Calculations on C10H14N2O2S (P-1) with r²SCAN+rVV10 yield a hole effective mass at 8° from [011] of 4.5 m₀ and a hole effective mass at 25° from [1−11] of 17 m₀.
With HSE06, we obtain for ScNiBi2O6 (Pc) a maximum absolute local magnetic moment on Ni (atomic-sphere integration) of 1.72 μ_B and a maximum absolute local magnetic moment on O (atomic-sphere integration) of 0.20 μ_B.
Calculations on HgAg2GeTe2S2 (C2) with r²SCAN+SOC (remark: The undoped crystal's own electrons and holes change the coefficient by 10 μV/K or more up to 10¹⁹ per cm³ at 600 K and up to 10²⁰ at 900 K, and the second set's often at heavier doping and lower temperature too. Those values, of which some even have their sign reversed, hang on the gap, and on giving electrons and holes the same relaxation time. r2SCAN usually makes a gap too narrow. HSE06 gives these bands a gap of 0.75 eV) yield an intrinsic conductivity per unit relaxation time (σ/τ) at T = 300 K of 0.0019 ×10¹⁸ per Ω m s, an intrinsic conductivity per unit relaxation time (σ/τ) at T = 600 K of 0.14 ×10¹⁸ per Ω m s and an intrinsic conductivity per unit relaxation time (σ/τ) at T = 900 K of 0.79 ×10¹⁸ per Ω m s.
Calculations on hole carriers in H6O2ZrF6 (C2/c) with r²SCAN+SOC (remark: The holes are so heavy that they may hop rather than move in bands, which the calculation assumes) yield a maximum S²σ/τ at 300 K of 7.6 ×10¹⁰ W/(m K² s), a maximum S²σ/τ at 600 K of 7.4 ×10¹⁰ W/(m K² s) and a maximum S²σ/τ at 900 K of 6.9 ×10¹⁰ W/(m K² s).
With r2SCAN, we obtain for OsGaSrO6 (P312) a DOS effective mass md* of the conduction band of 4.8 m₀, an electron effective density of states (Nc) at 300 K of 2.6e+20 per cm³, an energy separation to the next conduction band of the same spin of 0.14 eV, a hole mass of 2.3 m₀, a hole DOS mass mdh of 2.1 m₀ and a valence-band effective DOS at 300 K of 7.5e+19 per cm³.
Calculations on MnTeSe4 (C2/m) (at 600 K) with r²SCAN+rVV10 yield a percentage ratio of third-order to harmonic forces under classical thermal sampling of 26, a percentage share of four-phonon interactions in the scattering of heat-conducting phonons of 13 and a Wigner coherence term as a percentage of total κL of 5.
Calculations on Ir2Ni8Mo (P-1) with r2SCAN yield a bare plasma frequency ωpl of 2.96 eV, a r.m.s. Fermi speed of 1.97 ×10⁵ m/s, a ρλ of 12.5 ×10⁻¹⁶ Ω m², an ωp,min of 2.64 eV, a Drude plasma energy (maximum over directions) of 3.16 eV and a ρ × λ (best axis) of 10.6 ×10⁻¹⁶ Ω m².
Calculations on rutile SnO2 with PBE yield a bulk modulus of 172 GPa. Experimentally, SnO2 (P42/mnm) has a bulk modulus of 212.3 GPa (adiabatic).
Calculations on GaCa4P (P4/mmm) with r2SCAN yield a ΔEf of -0.73 eV atom⁻¹.
Calculations on TiVCN (R3m) (under 7.5 GPa) with GFN1-xTB (tight binding) yield a minimum optical phonon frequency ω_min at the Γ point (imaginary modes negative) of 194.2 cm⁻¹.
With LDA, we obtain for CdAs2 (I4_122) an average volume per atom of 24.1 A^3/atom.
With r2SCAN, we obtain for Ni2Sc6N (P2_1/c) a magnitude of the N quadrupole coupling constant of 0.117 MHz and a highest nuclear quadrupole resonance frequency of nitrogen of 0.104 MHz.
With r2SCAN, we obtain for an AlLa3C(031) slab (Imma) a specific surface energy of 0.81 J m-2.
With r2SCAN, we obtain for La2TaRh3As4 (P-4m2) an electric field gradient Vzz at La of -1.35 ×10²¹ V/m², a La quadrupolar asymmetry parameter ηQ of 0.03, a magnitude of the La quadrupole coupling constant of 6.74 MHz, a highest nuclear quadrupole resonance frequency of lanthanum of 1.44 MHz, an electric field gradient Vzz at Ta of 6.20 ×10²¹ V/m² and a Ta quadrupolar asymmetry parameter ηQ of 0.00.
Calculations on CrO2F4 (P-1) with r²SCAN+rVV10 yield an elastic constant C24 of -1.1 GPa, an elastic constant C25 of 0.4 GPa, an elastic constant C26 of 2.0 GPa, an elastic constant C34 of 0.9 GPa, an elastic constant C35 of 0.7 GPa and an elastic constant C36 of -1.6 GPa.
With HSE06+SOC, we obtain for n-type carriers in ZrBiAgS4 (Imma) a maximum S²σ/τ at 300 K of 6.4 ×10¹⁰ W/(m K² s), a maximum S²σ/τ at 600 K of 16 ×10¹⁰ W/(m K² s) and a maximum S²σ/τ at 900 K of 24 ×10¹⁰ W/(m K² s).
Calculations on C8H14Cl4O5Sn2 (P-1) with r²SCAN+rVV10 yield a C 2p orbital occupancy per atom of 2.9, a band center ε_2p − E_VBM of occupied C states of -4.01 eV, an O 2p orbital occupancy per atom of 4.8, a band center ε_2p − E_VBM of occupied O states of -2.90 eV, a Cl 3p orbital occupancy per atom of 5.1 and a band center ε_3p − E_VBM of occupied Cl states of -2.33 eV.
With r2SCAN, we obtain for In9Ni4La11 (Cmmm) an electric field gradient Vzz at Ni of 7.95 ×10²¹ V/m², a Ni quadrupolar asymmetry parameter ηQ of 0.61, a magnitude of the Ni quadrupole coupling constant of 31.1 MHz and a highest nuclear quadrupole resonance frequency of nickel of 16.5 MHz.
Calculations on a selenium interstitial (Se(i)) in ordered GeSe0.25S0.75 (P-1) (optimal growth conditions for forming the defect) with r²SCAN+rVV10 with HSE06 band edges (remark: further charges may be stable) yield an E_f(q = +2, EF = E_VBM) of 1.64 eV and an E_f(q = -2, EF = E_VBM) of 4.06 eV.
With r2SCAN, we obtain for Pt8Pd2Mn (C2/m) a DOS(EF) (with SOC) of 1.13 per eV per atom.
Calculations on a random alloy of IrAs1.5P1.5 (Im-3) with HSE06 yield a calculated direct band gap of 1.23 eV and a calculated band-gap bowing of 0.08 eV.
Calculations on V4Bi3LaO16 (C222) with r2SCAN yield an E_above_hull of 3 meV per atom, a cohesive energy Ec of 5.53 eV atom⁻¹, a density of 5.83 g/cc and an E_form (SOC) of -2.333 eV atom⁻¹.
Calculations on Cu6NiCo (P3m1) with r2SCAN yield a net spin moment of 0.27 μB per atom.
Calculations on ordered Mg0.5Zn0.5Se (P3m1) with PBEsol yield a bulk modulus of 55 GPa.
With HSE06, we obtain for huntite-type HoAl3B4O12 (remark: 4f levels left out) a calculated direct band gap of 7.61 eV and a calculated E_gap with SO coupling of 7.52 eV.
Calculations on Rb2CuCr4O14·2H2O (P-1) with r²SCAN+U yield a net spin moment of 0.04 μB per atom.
With r²SCAN+U, we obtain for V2CrO6 (C2/m) a magnitude of the V quadrupole coupling constant of 9.08 MHz and a highest nuclear quadrupole resonance frequency of vanadium of 1.77 MHz.
Calculations on MnTaS4 (P2/m) with r²SCAN+rVV10 yield a size of the spin moment per manganese atom with spin-orbit interaction included of 3.53 μ_B and a total spin magnetization with SOC of 3.87 μB per formula unit.
Calculations on Sn5Ga2Ca5 (C2/m) with r2SCAN yield a DOS(EF) (with SOC) of 0.43 per eV per atom.
Calculations on Zn3Sc (Cmcm) with r2SCAN yield an average QTAIM charge of Sc of 1.48 e and an average QTAIM charge of Zn of -0.49 e.
With r2SCAN, we obtain for Cd3ZnSe4 (C2/m) a density of 6.718 g/cc, a mean nearest-neighbor separation of 2.668 Å, a cell length a of 13.17 Å, a unit-cell parameter b of 3.984 Å, a c-axis length of 6.891 Å and a lattice angle β of the conventional cell of 100.7 degrees.
With HSEsol, we obtain for AlNb2Mo2W (Cm) an average volume per atom of 15.8 A^3/atom.